Calculated properties

* VZnAgO₄ in I-4, No. 82, silver-on-zinc antisite: HSE06 (remark: further charges may be stable) (-1/0) charge transition level above the VBM 1.19 eV, (-1/0) charge transition level below the CBM 2.58 eV